Calculated properties

Calculations on bilayer BaSnF4 with r2SCAN+rVV10 (remark: this method failed a lab check: normal stiffness) yield an out-of-plane interlayer force constant per unit area of 37.8 GPa/nm. Calculations on two-layer PdS₂ with r2SCAN+rVV10 yield an out-of-plane interlayer force constant per unit area of 80.6 GPa/nm, a shear-mode force constant per unit area of 23.1 GPa/nm and a z_min(upper-layer nuclei) − z_max(lower-layer nuclei) of 2.507 Å. Calculations on two-layer CuSe₂Cl with r2SCAN+rVV10 (remark: this method failed a lab check: normal stiffness) yield an out-of-plane interlayer force constant per unit area of 55.4 GPa/nm. Calculations on two-layer SbPO₄ with r2SCAN+rVV10 (remark: this method failed a lab check: normal stiffness) yield an out-of-plane interlayer force constant per unit area of 115.5 GPa/nm. Calculations on bilayer CuC2NH2Br with r2SCAN+rVV10 (remark: this method failed a lab check: normal stiffness) yield an out-of-plane interlayer force constant per unit area of 47.4 GPa/nm. With r2SCAN+rVV10, we obtain for two-layer Mn₂SbTe₂ an out-of-plane interlayer force constant per unit area of 56.7 GPa/nm, a shear-mode force constant per unit area of 14.1 GPa/nm and a z_min(upper-layer nuclei) − z_max(lower-layer nuclei) of 3.051 Å.